First-principles data

[r2SCAN+rVV10 with HSE06 band edges] AgAl3As2Te2 [P-4m2], Mg on Al's site, site 2f at 0.5 0.5 0.28, in the growth that favours it most (remark: further charges may be stable): defect formation energy with E_F halfway between the VBM and CBM = 0.19 eV
[r2SCAN with HSE06 band edges] CuAlGeS4 [I-4, No. 82], Al-on-Ge antisite (Al(Ge)), optimal growth conditions for forming the defect (remark: further charges may be stable): defect formation energy with E_F halfway between the VBM and CBM = -0.04 eV
[r2SCAN with HSE06 band edges] LuBi(BO3)2 [R-3, No. 148], substitutional F impurity at the O site (F(O)), optimal growth conditions for forming the defect (remark: further charges may be stable): defect formation energy with E_F halfway between the VBM and CBM = 1.51 eV
[r2SCAN+rVV10 with HSE06 band edges] C10Cl8 [P21/c], interstitial H, in equilibrium with the phases into which the crystal would decompose: defect formation energy with E_F halfway between the VBM and CBM = 1.01 eV
[r2SCAN with HSE06 band edges] LaBiCu2O2Se2 [P4mm, No. 99], La vacancy (V(La)), optimal growth conditions for forming the defect: defect formation energy with E_F halfway between the VBM and CBM = 1.21 eV
[r2SCAN+rVV10 with HSE06 band edges] BaCa5Te6 [C2/m, No. 12], substitutional La impurity at the Ca site (La(Ca)), 4g site at (0, 0.33, 0), under growth conditions most favorable to the defect (remark: further charges may be stable): defect formation energy with E_F halfway between the VBM and CBM = -0.54 eV
[r2SCAN with HSE06 band edges] Hf3O3N2 [Cm, No. 8], Hf vacancy (V(Hf)), Wyck. 2a, frac. coords. 0.06 0 0.69, most defect-favoring growth limit: defect formation energy with E_F halfway between the VBM and CBM = 6.72 eV
[r2SCAN with HSE06 band edges] Ba(N3)2 [P21/m], Si on N's site, site 2e at 0.35 0.25 0.89, in equilibrium with the phases into which the crystal would decompose: defect formation energy with E_F halfway between the VBM and CBM = 5.18 eV
[r2SCAN+rVV10 with HSE06 band edges] InGaS3 [Cmc21, No. 36], Ga vacancy (V(Ga)), optimal growth conditions for forming the defect (remark: further charges may be stable): defect formation energy with E_F halfway between the VBM and CBM = 2.14 eV
[r2SCAN with HSE06 band edges] double perovskite Sr2InTaO6, interstitial H (H(i)), optimal growth conditions for forming the defect: defect formation energy with E_F halfway between the VBM and CBM = 1.14 eV
[r2SCAN+rVV10 with HSE06 band edges] AlSb [F-43m], Ti on Al's site, in the growth that favours it most: defect formation energy with E_F halfway between the VBM and CBM = 1.69 eV
[r2SCAN with HSE06 band edges] Au2(Se2O5)(SeO3)2 [C2/c], O vacancy, site 8f at 0.13 0.05 0.75, in equilibrium with the phases into which the crystal would decompose (remark: further charges may be stable): defect formation energy with E_F halfway between the VBM and CBM = 1.16 eV